DFT results

We ran r²SCAN on La$_2$Mo$_3$O$_{12}$ (space group P-42$_1$m) (remark: has imaginary modes) and found that its lowest phonon frequency ω$_{min}$ (imaginary shown as negative) is -39 cm-1, its maximum phonon wavenumber is 987 cm-1 and its highest LO phonon frequency at Γ is 987 cm-1. When SrFeAl$_{11}$ (space group C2/m) is calculated with r²SCAN, the bulk modulus B$_0$ is 77 GPa. We ran r2SCAN+rVV10 on C$_{12}$H$_{15}$ClO$_3$ (space group P-1) and found that its electron m* (∥ a) is 5.5 m_e. When CaSn2O5 (space group Cmcm) is calculated with r²SCAN, the calculated E$_{gap}$ is 2.28 eV. When AlN (space group F-43m) (+1.5% shear strain between [110] and [001]) is calculated with r2SCAN+D3(BJ), the E$_{strain}$ is 1.370 meV per atom and the σ$_{shear}$ is 2.961 GPa. We ran r2SCAN+rVV10 on monoclinic GaTe (space group C2/m) and found that its bulk-to-shear modulus ratio is 1.59, its v$_l$ is 2.85 km/s, its S-wave velocity V$_S$ is 1.66 km/s, its mean sound speed is 1.85 km/s, its θ$_D$ is 176 K and its minimum lattice thermal conductivity is 0.35 W m-1 K-1. In experiments on it, the Debye temperature is 158 K (monoclinic). We ran r2SCAN+rVV10 on Ta$_4$Pd$_3$Te$_{16}$ (space group C2/m) and found that its reflectance at 450 nm is 41 %, its reflectance at 550 nm is 44 %, its reflectance at 633 nm is 48 % and its reflectance at 650 nm is 49 %. We ran r²SCAN on ScCuZn$_2$ (space group Cmcm) and found that its elastic modulus c$_{44}$ is 39.2 GPa, its elastic modulus c$_{55}$ is 76.9 GPa and its elastic modulus c$_{66}$ is 29.5 GPa. When rutile-type IrO$_2$ (+2% uniaxial strain parallel to [100]) is calculated with rev-vdW-DF2, the average DOS within approximately ±0.2 eV of the Fermi level is 0.512 states/eV per atom, the E$_{strain}$ is 1.078 meV per atom and the uniaxial stress σ (positive in tension) is 1.692 GPa. We ran r²SCAN on Ni$_6$CuZn (space group P-6m2) and found that its reflectance at 450 nm is 57 %, its reflectance at 550 nm is 66 %, its reflectance at 633 nm is 67 % and its reflectance at 650 nm is 67 %. We ran WC on Cs$_2$NaVI$_6$ (space group P-3m1) and found that its net spin moment is 0.20 μ_B/atom. We ran r2SCAN+rVV10 on HfSBr (space group R3m) and found that its volume is 23.2 Å³/atom. We ran r2SCAN+rVV10 shifted to the HSE06 gap on BaPbHgO2I2 (space group Cm) and found that its RI at 589 nm (46° from the c axis) is 2.31, its refractive index at 589 nm for light polarized along b is 2.35 and its refractive index at 589 nm in a direction 12° from the a axis is 2.42. We ran r2SCAN0 on Cr$_2$(SO$_4$)$_3$ (space group R-3) and found that its calculated direct band gap is 6.46 eV. When CsY(BH4)4 (space group I41/a) is calculated with r²SCAN (remark: has imaginary modes), the high-frequency dielectric constant ε$_∞$ is 2.37, the RI is 1.54, the n$_{max}$ − n$_{min}$ is 0.007, the reflectance in the transparent region below the gap is 0.045, the electronic polarizability α$_e$ is 20.1 Å³ per formula unit and the highest infrared-active longitudinal optical mode frequency is 2579 cm-1. When CaYCu$_{10}$ (space group Pmmm) is calculated with r²SCAN, the Drude plasma frequency is 5.51 eV, the v$_F$,rms is 5.95 ×10⁵ m/s, the bulk resistivity × electron mean free path is 10.9 ×10⁻¹⁶ Ω m², the lowest plasma frequency ω$_p$ is 4.08 eV, the largest principal plasma frequency is 7.16 eV and the product of bulk resistivity and mean free path (ρ$_{0λ}$) along the optimal axis is 7.00 ×10⁻¹⁶ Ω m². When Th$_6$As$_2$P$_3$S (space group C2/m) is calculated with r2SCAN+rVV10, the width of the hyperbolic region is 0.00 eV and the average interband ε₂ between 800 and 2500 nm is 19. When GaZrBr$_7$ (space group Pc) is calculated with r2SCAN+rVV10, the electric field gradient V$_{zz}$ at Ga is -4.92 ×10²¹ V/m², the quadrupole asymmetry parameter for gallium is 0.55, the unsigned quadrupole coupling constant (QCC) of Ga is 20.3 MHz, the frequency of the uppermost Ga NQR line is 10.7 MHz, the electric field gradient V$_{zz}$ at Zr is 4.92 ×10²¹ V/m² and the quadrupole asymmetry parameter for zirconium is 0.49. We ran HSE on MgMo2Au3 (space group P4/mmm) (on the lattice of MgMo2Rh3) and found that its calculated E$_{gap}$ is 0.00 eV. When the point defect $\mathrm{O_{F}}$ (2-fold site) in Rb$_2$CrF$_5$ (space group P4/mmm) (1 out of 20) is calculated with HSE (remark: doubtful), the calculated widest gap in the density of states around E$_F$ is 2.817 eV. When La$_2$PtAu (space group P4/mmm) is calculated with HISS, the lowest zone-center optical phonon frequency (negative if imaginary) is 49.32 cm-1. We ran r²SCAN on GdPd$_2$Si$_2$ (space group I4/mmm) and found that its mean atoms-in-molecules (AIM) charge on Gd is 1.65 e, its mean atoms-in-molecules (AIM) charge on Pd is -0.81 e and its mean atoms-in-molecules (AIM) charge on Si is -0.01 e. When TaMoSe4 (space group P-6m2) is calculated with r2SCAN+rVV10, the E$_f$ is -0.83 eV per atom. We ran HISS on ordered InP$_{0.75}$As$_{0.25}$ (space group P3m1) and found that its calculated direct band gap is 1.410 eV.